At the r²SCAN+SOC level, the Al_Y^0 defect (next to 2 Al and 5 Ga) in Y-Ga-Al compound Y4Ga3Al in Pmm2, #25 (32-atom supercell, referenced to the pure elements) (remark: doubtful: it includes the strain energy of another functional's geometry) shows a formation enthalpy of 1.9 eV.
At the DFT-PBEsol level, the Vac_O^0 defect in strontium lanthanum iron oxide Sr3LaFe4O12 in Im-3m, #229 (40-atom supercell, referenced to the pure elements) shows a formation enthalpy of 2.8 eV.
At the MS-B86bl level, a neutral O vacancy (site 1 of 2) in LiCO2 in P21/c (32-atom cell, from the pure elements) (remark: doubtful: it includes the strain energy of another functional's geometry) shows a formation enthalpy of 4.8 eV.
According to vdW-DF2, the Vac_Y^0 defect in Y-Ni-Sn compound Y12Ni6Sn in Im-3, #204 (38-atom supercell, referenced to the pure elements) (remark: doubtful: it includes the strain energy of another functional's geometry) has a formation enthalpy of 1.7 eV.
At the SCAN level, the Vac_Te^0 defect (site 1 of 9) in Bi1 Sb5 Te9 in P3m1, #156 (45-atom supercell, referenced to the pure elements) (remark: doubtful: it includes the strain energy of another functional's geometry) shows a formation enthalpy of 1.4 eV.
According to DFT-r2SCAN, the H_i^0 defect in Fe-Ni compound FeNi7 in I4/mmm, #139 (32-atom supercell, Ni-rich conditions) (remark: doubtful: it includes the strain energy of another functional's geometry) has a formation enthalpy of 0.2 eV.
According to DFT-r2SCAN, the Vac_Pd^0 defect in Ca-Pd-Ag compound CaPd2Ag10 in Fmmm, #69 (Pd-rich) has a formation enthalpy of 1.2 eV.
At the DFT-HSE06 level, the Vac_Zn^0 defect (site 2 of 3) in Pt-Zn compound PtZn3 in C2/m, #12 (32-atom supercell, Pt-rich conditions) (remark: doubtful: it includes the strain energy of another functional's geometry) shows a formation enthalpy of 0.2 eV.